Computed values

At the r2SCAN with spin–orbit coupling level, V2CrPtN (P4/mmm) shows a magnetocrystalline anisotropy constant of -1.10 MJ/m³ and an E_MCA of -0.14 meV per magnetic atom.
According to r2SCAN with spin–orbit coupling, Co4Rh3 (I4/mmm) has a magnetocrystalline anisotropy constant of 3.30 MJ/m³, an E_MCA of 0.44 meV per magnetic atom, a magnetic anisotropy field HK of 5.9 T, a dimensionless magnetic hardness (κ) of 1.46, a BH_max limit of 388 kJ/m³ and a spin magnetisation of 1.40 T.
According to r2SCAN with spin–orbit coupling, VPt3 (Pmmn) has a magnetocrystalline anisotropy constant of 3.37 MJ/m³ and an E_MCA of 1.2 meV per magnetic atom.
According to r2SCAN with spin–orbit coupling, Ga5MnTi (P4/mmm) has a magnetocrystalline anisotropy constant of -0.28 MJ/m³ and an E_MCA of -0.19 meV per magnetic atom.
According to r2SCAN with spin–orbit coupling, Sr2YAlCr2O7 (Ima2) has a magnetocrystalline anisotropy constant of 0.39 MJ/m³ and an E_MCA of 0.21 meV per magnetic atom.
According to r2SCAN with spin–orbit coupling, Al3AuFe2 (P4/mmm) has a magnetocrystalline anisotropy constant of 1.17 MJ/m³ and an E_MCA of 0.29 meV per magnetic atom.
At the r2SCAN with spin–orbit coupling level, AlAuCr4S8 (F-43m) shows a magnetocrystalline anisotropy constant of -0.052 MJ/m³ and an E_MCA of -0.021 meV per magnetic atom.
At the r2SCAN with spin–orbit coupling level, CaCo4O8 (C2/m) shows a magnetocrystalline anisotropy constant of 0.029 MJ/m³ and an E_MCA of 0.011 meV per magnetic atom.
In experiments on Fe3Ge (P63/mmc), the saturation moment per atom is 1.65 μB (hexagonal D0_19 (ε), 0 K). At the r2SCAN with spin–orbit coupling level, ε-Fe3Ge shows a magnetocrystalline anisotropy constant of -1.10 MJ/m³, an E_MCA of -0.11 meV per magnetic atom and a spin magnetisation of 1.82 T.
At the r2SCAN with spin–orbit coupling level, Ni5Rh4Cu (C2/m) shows a magnetocrystalline anisotropy constant of 1.89 MJ/m³, an E_MCA of 0.16 meV per magnetic atom, a magnetic anisotropy field HK of 6.4 T, a dimensionless magnetic hardness (κ) of 2.09, a BH_max limit of 108 kJ/m³ and a spin magnetisation of 0.74 T.
At the r2SCAN with spin–orbit coupling level, RhRu4V5 (P4/mmm) shows a magnetocrystalline anisotropy constant of -0.092 MJ/m³, an E_MCA of -0.016 meV per magnetic atom and a spin magnetisation of 0.44 T.
According to r2SCAN with spin–orbit coupling, Zr3MnNi8 (R3m) has a magnetocrystalline anisotropy constant of -0.14 MJ/m³, an E_MCA of -0.14 meV per magnetic atom and a spin magnetisation of 0.37 T.
According to r2SCAN with spin–orbit coupling, BCoFe (Pnma) has a magnetocrystalline anisotropy constant of 0.30 MJ/m³, an E_MCA of 0.026 meV per magnetic atom, a magnetic anisotropy field HK of 0.50 T, a dimensionless magnetic hardness (κ) of 0.40, a BH_max limit of 405 kJ/m³ and a spin magnetisation of 1.52 T.
According to r2SCAN with spin–orbit coupling, Mn2Ni5Pt (Pbam) has a magnetocrystalline anisotropy constant of 0.42 MJ/m³, an E_MCA of 0.036 meV per magnetic atom, a magnetic anisotropy field HK of 0.78 T, a dimensionless magnetic hardness (κ) of 0.54, a BH_max limit of 366 kJ/m³ and a spin magnetisation of 1.36 T.
According to r2SCAN with spin–orbit coupling, HgMnSe2 (R-3m) has a magnetocrystalline anisotropy constant of 0.60 MJ/m³, an E_MCA of 0.34 meV per magnetic atom, a magnetic anisotropy field HK of 4.0 T, a dimensionless magnetic hardness (κ) of 2.28, a BH_max limit of 29 kJ/m³ and a spin magnetisation of 0.38 T.
According to r2SCAN with spin–orbit coupling, Pd6PtRh (P4/mmm) has a magnetocrystalline anisotropy constant of 1.99 MJ/m³, an E_MCA of 1.5 meV per magnetic atom, a magnetic anisotropy field HK of 13 T, a dimensionless magnetic hardness (κ) of 4.13, a BH_max limit of 29 kJ/m³ and a spin magnetisation of 0.38 T.
At the r2SCAN with spin–orbit coupling level, AlFe2W (P4/mmm) shows a magnetocrystalline anisotropy constant of 5.74 MJ/m³ and an E_MCA of 0.93 meV per magnetic atom.
At the r2SCAN with spin–orbit coupling level, Fe5Hf4Ta (P4/mmm) shows a magnetocrystalline anisotropy constant of 2.11 MJ/m³ and an E_MCA of 0.40 meV per magnetic atom.
According to r2SCAN with spin–orbit coupling, C14H12F2MnO6 (P21/c) has a magnetocrystalline anisotropy constant of 0.0043 MJ/m³ and an E_MCA of 0.0089 meV per magnetic atom.
Measurements on Co3Pt (P63/mmc) find a magnetic anisotropy constant of 2.1 MJ/m³ (hexagonal, 298 K) and a saturation magnetisation of 1.382 T (hexagonal). At the r2SCAN with spin–orbit coupling level, D019 Co3Pt (P63/mmc) shows a magnetocrystalline anisotropy constant of -1.86 MJ/m³, an E_MCA of -0.19 meV per magnetic atom and a spin magnetisation of 1.46 T.
At the r2SCAN with spin–orbit coupling level, CrK3Sc2Se6 (C2/m) shows a magnetocrystalline anisotropy constant of 0.0001 MJ/m³, an E_MCA of 0.0003 meV per magnetic atom and a spin magnetisation of 0.12 T.
According to r2SCAN with spin–orbit coupling, Ca2CrNbO6 (I4/m) has a magnetocrystalline anisotropy constant of -0.032 MJ/m³ and an E_MCA of -0.023 meV per magnetic atom.
According to r2SCAN with spin–orbit coupling, Cl6HfTi (P-31c) has a magnetocrystalline anisotropy constant of 0.020 MJ/m³ and an E_MCA of 0.025 meV per magnetic atom.
According to r2SCAN with spin–orbit coupling, AsCl6MnRb (P312) has a magnetocrystalline anisotropy constant of 0.0045 MJ/m³ and an E_MCA of 0.0074 meV per magnetic atom.